Calculated properties

Co6NiPt (P4/mmm), 1 + 1 superlattice / HSE06 / magnetic moment: 1.58 μB per atom
FeRuO4 (No. 13) / r2SCAN+U / magnetic moment: 0.33 μB per atom
KH3Cu2S2O10 (No. 12) / PBEsol / magnetic moment: 0.11 μB per atom
Ta2Ti2MoP5 (P-6m2) / r2SCAN / magnetic moment: 0.15 μB per atom
Rh5PtGa4 (No. 123) / r2SCAN / magnetic moment: 0.06 μB per atom
Ag2ZnSnO4 (P2/m) / HSE06 / magnetic moment: 0.00 μB per atom
CsK2Au3Sb2 (No. 166) / r2SCAN+rVV10 / magnetic moment: 0.00 μB per atom
BaNdV2O6 (No. 123) / r2SCAN (remark: 4f moments left out; the magnetic order is undecided) / magnetic moment: 0.00 μB per atom
AgCu2SbO4 (No. 71) / r2SCAN+rVV10 / magnetic moment: 0.00 μB per atom
K2Cu2Pt3S8 (No. 12) / r2SCAN / magnetic moment: 0.00 μB per atom
LuCuO3 (No. 18) / r2SCAN+U / magnetic moment: 0.00 μB per atom
TaW4Ru (P4mm) / revTPSS / magnetic moment: 0.00 μB per atom
VZnGa (No. 194) / PBEsol+D3(BJ)-ATM / magnetic moment: 0.33 μB per atom
Ti3V2Ga6 (No. 59) / r2SCAN / magnetic moment: 0.00 μB per atom
Fe3(PO4)2·8H2O (C2/m) / r2SCAN+U+rVV10 / magnetic moment: 0.11 μB per atom
RaCuSi2O6 (No. 139) / r2SCAN / magnetic moment: 0.00 μB per atom
Ca2V3O8 (No. 12) / r2SCAN+U (remark: the magnetic order is undecided) / magnetic moment: 0.23 μB per atom
Mn3Co3Si2 (R3m) / r2SCAN / magnetic moment: 1.00 μB per atom
GdAl23ZrSi5O48 (No. 6) / r2SCAN (remark: the magnetic order is undecided) / magnetic moment: 0.09 μB per atom
Ag2SnTe2S (No. 36) / HSE06+D3 / magnetic moment: 0.00 μB per atom
Sr3GaP3 (No. 64) / r2SCAN+rVV10 / magnetic moment: 0.00 μB per atom
KYFeCl6 (No. 5) / r2SCAN+U+rVV10 / magnetic moment: 0.44 μB per atom
RhMn (No. 221) / HSE06 / magnetic moment: 2.23 μB per atom
ScHfAlSi2 (Imm2) / r2SCAN / magnetic moment: 0.00 μB per atom